DFT results

Within LAK, Mg3ZnO4 (space group Cmmm) is found to have a unit cell volume of 151.8 Å³ and a number of formula units Z of 2. Within PBEsol, Hf2GeSiO8 (space group Pm) is found to have a unit cell volume (12 atoms) of 125.7 Å³. Within r2SCAN+rVV10, cubic spinel ZnGa2O4 is found to have a unit cell volume of 573.2 Å³ and a number of atoms in the cell of 56. Within r2SCAN, Ba2AsF7 (space group C2/c) is found to have a unit-cell volume of 672.8 Å³ and a number of formula units Z of 4. orthorhombic Li2Si2O5 (space group No. 37) was studied in rigid-ion Morse (force field), where its unit cell volume equals 415.6 Å³ and its number of formula units Z equals 4. Within PBE, rhombohedral GaAlSb2 (space group No. 160) is found to have a cell volume (hexagonal axes) of 361.9 Å³, a number of atoms in the cell of 12 and a volume per atom of 30.15 Å³. quartz-type GeO2 was studied in SevenNet-0 (machine-learned potential), where its conventional cell volume equals 128.9 Å³ and its number of formula units Z equals 3. Within r2SCAN, orthorhombic VCo3Be2 (space group No. 63) is found to have a unit cell volume (Z = 8) of 462.2 Å³. tetragonal TiAgCuAl (space group No. 99) was studied in MACE-MPA-0 (machine-learned potential), where its unit cell volume equals 61.16 Å³, its number of formula units Z equals 1 and its volume per atom equals 15.29 Å³. orthorhombic Co4HfZrSi4 (space group No. 65) was studied in SevenNet-0 (machine-learned potential), where its unit cell volume equals 269.7 Å³ and its number of atoms in the cell equals 20. Within r2SCAN, YZr2Rh (space group P4mm) is found to have a cell volume V (Z = 1) of 88.88 Å³. monoclinic Ti3Ge7WTcF32 (space group No. 8) was studied in r2SCAN+U+rVV10, where its volume of the unit cell equals 1276 Å³, its number of formula units Z equals 2 and its volume per atom equals 14.50 Å³. Within r2SCAN, trigonal SrSn4Ta4O15 (space group No. 164) is found to have a cell volume V (24 atoms) of 367.0 Å³. Within r2SCAN, orthorhombic SrMg2ReN4 (space group No. 31) is found to have a volume of the unit cell of 234.7 Å³ and a number of formula units Z of 2. Within MACE-MPA-0 (machine-learned potential), orthorhombic PtSbTe (space group No. 31) is found to have a cell volume of 151.8 Å³ and a number of formula units Z of 2. Within PBE, zinc-blende CdTe (space group F-43m) is found to have a unit cell volume (8 atoms) of 287.3 Å³. CaHg2Cd2S5 (space group Imm2) was studied in HSE06, where its conventional cell volume (20 atoms) equals 534.6 Å³. monoclinic YbPS3 (space group No. 14) was studied in r2SCAN, where its unit cell volume equals 430.6 Å³, its number of atoms in the cell equals 20 and its volume per atom equals 21.53 Å³. Within r2SCAN+rVV10, triclinic Al2Si4O10(O2) (space group No. 2) is found to have a volume of the conventional unit cell (Z = 1) of 215.1 Å³. Within r2SCAN+rVV10, rhombohedral Ca3Cu2Al2As4 (space group No. 166) is found to have a cell volume (hexagonal axes) of 703.6 Å³, a number of atoms in the cell of 33 and a volume per atom of 21.32 Å³. Within TPSS, rhombohedral Zr2CAs (space group No. 160) is found to have a unit cell volume (hexagonal axes) of 197.5 Å³ and a number of formula units Z of 3. Within WC, CdSiO3 (space group R32) is found to have a cell volume (hexagonal axes) of 309.5 Å³, a number of formula units Z of 6 and a volume per atom of 10.32 Å³. Within r2SCAN, PoSe3 (space group Im-3m) is found to have a cell volume V (8 atoms) of 207.5 Å³ and a volume per atom of 25.93 Å³. orthorhombic LiAlNb2O6 (space group No. 25) was studied in PBEsol, where its volume of the unit cell (10 atoms) equals 114.2 Å³ and its volume per atom equals 11.42 Å³. orthorhombic Ba2HgSe2 (space group No. 63) was studied in r2SCAN, where its unit-cell volume (Z = 12) equals 2167 Å³ and its volume per atom equals 36.12 Å³. trigonal Ba6NiAg (space group No. 163) was studied in PET-OMat-S (machine-learned potential), where its unit cell volume equals 824.4 Å³, its number of atoms in the cell equals 16 and its volume per atom equals 51.52 Å³. Within PBE+U, monoclinic Tl3V2CrO6 (space group No. 12) is found to have a cell volume V of 375.1 Å³ and a number of atoms in the cell of 24. trigonal Rb2NaTa3O9 (space group No. 164) was studied in PBEsol, where its cell volume V equals 191.9 Å³, its number of formula units Z equals 1 and its volume per atom equals 12.79 Å³. Within PET-OMat-S (machine-learned potential), trigonal Cd2SSe (space group No. 156) is found to have a volume of the unit cell of 112.0 Å³, a number of atoms in the cell of 4 and a volume per atom of 28.00 Å³. Within r2SCAN+U, tetragonal MnHfSnO6 (space group No. 102) is found to have a volume of the unit cell (Z = 2) of 203.4 Å³. orthorhombic Ge3S5 (space group No. 54) was studied in r2SCAN+rVV10, where its conventional cell volume (Z = 4) equals 843.5 Å³. Within PBEsol, cubic perovskite CsCdBr3 (space group No. 221) is found to have a cell volume V (Z = 1) of 164.9 Å³.